Computed values

formula & symmetry & system & method & all-valley density-of-states mass m_DOS at room temperature [m_e] & effective density of states (300 K) [×10¹⁹ per cm³] & S (model, 1e18 cm⁻³, 300 K) [μV K⁻¹] & modeled (S²σ)_max at room temperature [μW/(cm K²)] & high-frequency dielectric constant & static dielectric constant \\
\hline
SrCu2O2 & I41/amd & electron carriers & PBEsol on HSE06 bands + SOC & 0.30 & 0.41 & -320 & 3.8 & 5.10 & 14.4 \\